compound & symmetry & method & remark & result \\
\hline
Sc2O3 & R-3m & r²SCAN & - & unit cell volume (hexagonal axes, Z = 3) 196.6 Å³ \\
Sc6Zn6SnPb2 & C2/m & MACE-MPA-0 (machine-learned potential) & - & unit cell volume (30 atoms) 601.9 Å³ \\
MnAl12 & Im-3 & MACE-MPA-0 (machine-learned potential) & - & unit cell volume 409.4 Å³; number of formula units Z 2; volume per atom 15.75 Å³ \\
Sn8Ge4PbSi3 & P3m1 & PET-OMAD-S (machine-learned potential) & - & unit cell volume (16 atoms) 462.1 Å³; volume per atom 28.88 Å³ \\
B2 HfCo & Pm-3m & MS2 & not the ground state & unit cell volume 31.11 Å³; number of atoms in the cell 2; volume per atom 15.56 Å³ \\
WMoS2Te2 & Cm & r²SCAN+D3(BJ) & - & unit cell volume (12 atoms) 255.9 Å³ \\
HgZn4Te5 & R3m & r²SCAN+D4 & - & unit cell volume (hexagonal axes, 30 atoms) 884.7 Å³ \\
SnNbS2 & P63/mmc & r²SCAN+rVV10 & - & unit cell volume 167.0 Å³; number of atoms in the cell 8 \\